Calculated properties

Calculations on Zr2Pd2CuAu3 (P21/m) with r2SCAN yield a volume of the conventional unit cell of 270.2 Å³ and a number of formula units Z of 2.
With r2SCAN, we obtain for Sn3Te4 (No. 12) (remark: doubtful) a volume of the conventional unit cell (Z = 2) of 460.5 Å³ and a volume per atom of 32.89 Å³.
Calculations on ScFeSe3 (No. 72) with r2SCAN+rVV10 yield a volume of the conventional unit cell of 942.4 Å³ and a number of atoms in the cell of 40.
Calculations on Ba2PtH6 (Cmce) with r2SCAN yield a volume of the conventional unit cell (36 atoms) of 520.6 Å³.
Calculations on RbHS (No. 63) with r2SCAN yield a volume of the conventional unit cell of 311.8 Å³, a number of atoms in the cell of 12 and a volume per atom of 25.98 Å³.
Calculations on ordered W0.875Mo0.125S2 (No. 160) with HSE06+D3 yield a volume of the conventional unit cell (hexagonal axes, 72 atoms) of 1202 Å³ and a volume per atom of 16.70 Å³.
With PET-MAD-S 1.6 (machine-learned potential), we obtain for SnAl2Se (No. 122) a volume of the conventional unit cell (Z = 4) of 427.7 Å³.
With r2SCAN, we obtain for Sn2ClF5 (No. 107) a volume of the conventional unit cell of 355.5 Å³ and a number of formula units Z of 2.
With SevenNet-0 (machine-learned potential), we obtain for NaMnO2 (P2/c) a volume of the conventional unit cell (Z = 2) of 91.17 Å³ and a volume per atom of 11.40 Å³.
With rVV10, we obtain for MoWSe4 (No. 187) a volume of the conventional unit cell of 128.1 Å³ and a number of formula units Z of 1.
Calculations on rock-salt NbN with r2SCAN yield a volume of the conventional unit cell (Z = 4) of 85.76 Å³.
Calculations on SOCl2 (No. 11) with HSE06+D3(BJ) yield a volume of the conventional unit cell of 198.4 Å³ and a number of atoms in the cell of 8.
Calculations on TiGeO4 (No. 119) with OFR2 yield a volume of the conventional unit cell (Z = 2) of 132.6 Å³.
With r2SCAN+D3(BJ), we obtain for PbCd5S3Se3 (No. 156) a volume of the conventional unit cell (12 atoms) of 339.5 Å³.
Calculations on CdSiPBi (No. 24) with HSE06 yield a volume of the conventional unit cell (Z = 4) of 425.9 Å³.
With HSE06, we obtain for Fe3PtNi2 (Cmmm) a volume of the conventional unit cell (12 atoms) of 150.7 Å³.
Calculations on SrC2-II (No. 15) with HSE06 yield a volume of the conventional unit cell of 231.1 Å³ and a number of atoms in the cell of 12.
With LDA, we obtain for NiZnO2 (No. 166) a volume of the conventional unit cell (hexagonal axes) of 107.7 Å³, a number of atoms in the cell of 12 and a volume per atom of 8.976 Å³.
With MS1, we obtain for Pt2CaGeSi (No. 129) a volume of the conventional unit cell (Z = 2) of 179.4 Å³.
With r2SCAN, we obtain for Zn2BiBa3RbGe3O14 (No. 4) a volume of the conventional unit cell of 818.4 Å³ and a number of atoms in the cell of 48.
Calculations on K3AuO (Pm-3m) with r2SCAN yield a volume of the conventional unit cell of 142.4 Å³, a number of formula units Z of 1 and a volume per atom of 28.49 Å³.
With SevenNet-0 (machine-learned potential), we obtain for NiSc3BC3 (No. 8) a volume of the conventional unit cell of 185.6 Å³, a number of formula units Z of 2 and a volume per atom of 11.60 Å³.
With r2SCAN, we obtain for Al3Os2 (No. 139) a volume of the conventional unit cell of 136.7 Å³ and a number of formula units Z of 2.
With r2SCAN, we obtain for Ru6V5Ge (No. 10) a volume of the conventional unit cell (12 atoms) of 161.0 Å³ and a volume per atom of 13.42 Å³.